At the r²SCAN level, monoclinic CuAs3O8 (#12) (remark: doubtful: two programs disagree under PBEsol) shows a lattice constant b of 5.256 Å, a lattice constant c of 7.551 Å and a mean distance to the nearest neighbour of 1.711 Å.

At the HSE06 + spin-orbit coupling level, Rb5InPb8 (R-3m) shows a undoped conductivity over relaxation time (a, 300 K) of 0.00053 ×10¹⁸ per Ω m s, a undoped conductivity over relaxation time (a, 600 K) of 0.19 ×10¹⁸ per Ω m s, a undoped conductivity over relaxation time (a, 900 K) of 1.6 ×10¹⁸ per Ω m s, a undoped conductivity over relaxation time (c, 300 K) of 1.9e-05 ×10¹⁸ per Ω m s, a undoped conductivity over relaxation time (c, 600 K) of 0.0058 ×10¹⁸ per Ω m s and a undoped conductivity over relaxation time (c, 900 K) of 0.052 ×10¹⁸ per Ω m s.

According to r²SCAN, tetragonal Ca6As2ON (#123) has a volume of 20.8 Å³ per atom.

At the r2SCAN+rVV10 level, monoclinic CuGa2Se3Br (#8) shows a volume of 24.1 Å³ per atom.